Computed values

Formula  Space group  System  Theory  Result
La$_4$Zr$_3$O$_{12}$  #1  F incorporated on the O sublattice (F$_{O}$), Wyckoff site 1a, x = 0.66, y = 0.49, z = 0.18  r2SCAN with HSE06 band edges  zero phonon line (hole capture at charge 0) 4.53 eV; relaxation energy (hole capture at charge 0) 0.97 eV; mean phonon energy (hole capture at charge 0) 46 meV; lower bound on the Huang Rhys factor (hole capture at charge 0) 21.0; classical barrier to nonradiative capture (hole capture at charge 0) 3.28 eV; emission peak if radiative (hole capture at charge 0) 3.56 eV
YCo2Rh2B4  P42mc  -  r²SCAN  field gradient Vzz (Rh) -3.15 ×10²¹ V/m²; field gradient's asymmetry (Rh) 0.75
Cu$_2$HgSiTe$_2$Se$_2$  #42  300 K  r2SCAN+rVV10  lattice thermal conductivity (a) 1.1 W/(m K); lattice thermal conductivity (b) 1.2 W/(m K); lattice thermal conductivity (c) 0.90 W/(m K)
Ba$_7$In$_2$SbN$_2$  #65  -  r2SCAN+rVV10  calculated band gap 0.00 eV